Simulation summary

PdAu<sub>8</sub>Al<sub>6</sub> (R-3, no. 148) was studied in r²SCAN, where its interband ε2 (0.5 eV) equals 80, its interband ε2 (0.75 eV) equals 61, its interband ε2 (1 eV) equals 47, its interband ε2 (1.25 eV) equals 37, its interband ε2 (1.5 eV) equals 31 and its interband ε2 (2 eV) equals 26.
PdBr<sub>2</sub> (palladium(II) bromide) (Pa-3, no. 205) was studied in PET-OMAD-S (machine-learned potential), where its bulk modulus equals 75 GPa.
Within r²SCAN, NZP-type CaHf<sub>4</sub>(PO<sub>4</sub>)<sub>6</sub> is found to have a bulk over shear modulus of 1.89, a longitudinal sound speed of 5.96 km/s, a transverse sound speed of 3.32 km/s, a mean sound speed of 3.70 km/s, a Debye temperature of 452 K and a minimum lattice thermal conductivity of 1.2 W/(m K).
Erbium incorporated on the copper sublattice in Cu<sub>3</sub>PSe<sub>2</sub>S<sub>2</sub> (Pmn2<sub>1</sub>, no. 31) (2a site (0, 0.17, 0), most favorable growth conditions for the defect) was studied in r2SCAN with HSE06 band edges (remark: further charges may be stable), where its formation energy with Fermi level at valence band top (charge +2) equals 1.45 eV, its formation energy with Fermi level at valence band top (charge +1) equals 2.09 eV and its formation energy with Fermi level at valence band top (charge 0) equals 2.87 eV.
Within r2SCAN+rVV10, Ba6In2NF (Fm-3m) is found to have a reflectance (450 nm) of 35 %, a reflectance (550 nm) of 38 %, a reflectance (633 nm) of 38 % and a reflectance (650 nm) of 39 %.
the GaP–Al<sub>0.125</sub>Ga<sub>0.875</sub>P heterointerface, (110) orientation, at the in-plane lattice constant of GaP was studied in HSE06 + spin-orbit coupling, where its electron barrier from the first layer into the second equals -0.063 eV, its hole barrier from the first layer into the second equals 0.071 eV, its calculated first layer's gap equals 2.218 eV and its calculated second layer's gap equals 2.226 eV.
Within r2SCAN+rVV10 shifted to the HSE06 gap, C<sub>26</sub>H<sub>34</sub>Cl<sub>2</sub>N<sub>6</sub>O<sub>4</sub> (P-1, no. 2) is found to have an onset of direct absorption at 1 per μm of 4.01 eV, a calculated onset above band gap of 0.00 eV, an onset of direct absorption at 10 per μm of 4.04 eV, a direct absorption at 589 nm of 0.00 per μm and an efficiency of an ideal solar cell 0.5 μm thick by direct absorption of 0.0 %.
ErHg (Pm-3m) was studied in r²SCAN, where its reflectance (450 nm) equals 53 %, its reflectance (550 nm) equals 49 %, its reflectance (633 nm) equals 49 % and its reflectance (650 nm) equals 49 %.
wurtzite ZnTe (P63mc) (+4.5% uniaxial strain along [0001]) was studied in MACE-MPA-0 (machine-learned potential), where its energy relative to the unstrained cell equals 13.34 meV/atom and its uniaxial stress, positive in tension equals 3.099 GPa.
Within r2SCAN with HSE06 band edges, the V<sub>3</sub>Sr/SiO<sub>2</sub> interface (remark: a learned potential made the glass; doubtful) is found to have a hole barrier of 6.352 eV.
amorphous Hf82Y10La8 oxide was studied in r2SCAN+rVV10 (remark: a learned potential made the glass), where its harmonic heat capacity (500 K) equals 0.331 J/(g K) and its harmonic heat capacity (600 K) equals 0.341 J/(g K).
Cu2BeSnS4 (I-42m) was studied in HSE, where its calculated least direct gap equals 1.17 eV and its calculated band gap with spin-orbit coupling equals 1.17 eV.
Within rVV10, ZrTeHBr (R3m, no. 160) is found to have a mean electron effective mass of 0.78 m_e.
Ce(CO3)F (P-62c) was studied in r2SCAN+U, where its bulk modulus equals 111 GPa.
Within r²SCAN, La2NiPdC (P4/mmm) is found to have a calculated band gap of 0.0 eV.
Within HSE, lutetium incorporated on the hafnium sublattice complexed with fluorine incorporated on the oxygen sublattice in monoclinic hafnium oxide is found to have a transition level above valence band (+1/0) of 0.22 eV, a transition level below conduction band (+1/0) of 5.46 eV, a transition level above valence band (0/-1) of 5.65 eV and a transition level below conduction band (0/-1) of 0.04 eV.
Within r²SCAN, the (0 1 0) surface plane of K<sub>2</sub>NaTlO<sub>3</sub> (P2<sub>1</sub>/c, no. 14) (terminated by K over K and NaTlO, from the bulk band edges) is found to have a surface electron affinity of 2.4 eV.
Within r2SCAN+rVV10, Na(H<sub>2</sub>)(SH) (Pmc2<sub>1</sub>, no. 26) is found to have an electrons per atom (filled shells, H 1s) of 0.8, a band centre from the valence band top (filled shells, H 1s) of -5.77 eV, an electrons per atom (filled shells, S 3p) of 5.0 and a band centre from the valence band top (filled shells, S 3p) of -1.54 eV.
MgGaRhO4 (Imma) (at 300 K) was studied in r²SCAN, where its lattice thermal conductivity equals 52 W/(m K), its isotopically pure lattice thermal conductivity equals 53 W/(m K), its lattice thermal conductivity in 100 nm grains equals 20 W/(m K), its lattice thermal diffusivity equals 18 mm²/s, its isochoric heat capacity equals 2.87 MJ/(m³ K) and its heat capacity weighted anharmonic linewidth percent of frequency equals 0.51.
Within r2SCAN with HSE06 band edges, O vacancy in BaTeO3 (P21/m) (site 2e at 0.85 0.25 0.89) is found to have a unpaired electrons (charge +2) of 0.00, a unpaired electrons (charge 0) of 0.00 and a unpaired electrons (charge -1) of 1.
Within r2SCAN+rVV10, Y6PtSb2 (P-62m) is found to have a mean Bader charge (Y) of 1.32 e, a mean Bader charge (Pt) of -3.41 e and a mean Bader charge (Sb) of -2.24 e.
Hf<sub>2</sub>V<sub>4</sub>Ga<sub>3</sub>C<sub>3</sub> (C2/c, no. 15) was studied in r²SCAN, where its electrons per atom (filled shells, Hf 5d) equals 3.0, its electrons per atom (filled shells, V 3d) equals 3.9, its band centre from the Fermi level (filled shells, V 3d) equals -2.64 eV, its electrons per atom (filled shells, Ga 4s) equals 1.0, its band centre from the Fermi level (filled shells, Ga 4s) equals -7.32 eV and its electrons per atom (filled shells, Ga 4p) equals 2.4.
LiO<sub>3</sub> (lithium ozonide) (Imm2, no. 44) was studied in r²SCAN, where its mean electron effective mass equals 4.00 m_e.
Within r2SCAN+U, CuZnAs2O7 (P21/c) is found to have a volume of 12 Å³/atom.
Within r²SCAN, Sr<sub>2</sub>TmNbO<sub>6</sub> (Imm2, no. 44) is found to have a mean electronic permittivity of 4.18.
La<sub>2</sub>Zn<sub>4</sub>In<sub>3</sub>Ga (P-4m2, no. 115) was studied in r²SCAN, where its interband ε2 (0.5 eV) equals 39, its interband ε2 (0.75 eV) equals 33, its interband ε2 (1 eV) equals 30, its interband ε2 (1.25 eV) equals 27, its interband ε2 (1.5 eV) equals 26 and its interband ε2 (2 eV) equals 24.
Within r²SCAN, Sc5TiAg4 (P4/mmm) is found to have an electrons per atom (filled shells, Sc 3d) of 1.9, a band centre from the Fermi level (filled shells, Sc 3d) of -1.49 eV, an electrons per atom (filled shells, Ti 3d) of 2.9, a band centre from the Fermi level (filled shells, Ti 3d) of -0.81 eV, an electrons per atom (filled shells, Ag 4d) of 9.7 and a band centre from the Fermi level (filled shells, Ag 4d) of -5.35 eV.
Within r2SCAN+rVV10, the (1 0 0) surface plane of GeSiS<sub>3</sub> (P2<sub>1</sub>/c, no. 14) (terminated by S over Si) is found to have a cleavage energy of 18.2 meV/Å² and a tensile surface stress averaged over directions of 0.0 N/m.
Within r2SCAN+rVV10 with HSE06 band edges, I on Te's site in MgBe2Te3 (Cc) (site 4a at 0.36 0.4 0.1) is found to have an emission width at 300 K (hole capture at charge 0) of 0.51 eV.
Within r2SCAN+rVV10, C9H13N5O6 (P-1) is found to have an electrons per atom (filled shells, N 2p) of 3.2 and a band centre from the valence band top (filled shells, N 2p) of -6.10 eV.
Ba3GaPu2O9 (P-3m1) was studied in r²SCAN, where its net magnetic moment equals 0.5 μB/atom.
Within r2SCAN+rVV10 with HSE06 band edges, an oxygen antisite on the fluorine site in CH<sub>10</sub>AlFN<sub>2</sub>O<sub>6</sub>P<sub>2</sub> (Cmcm, no. 63) (remark: further charges may be stable) is found to have a transition level above valence band (0/-1) of 2.69 eV and a transition level below conduction band (0/-1) of 4.64 eV.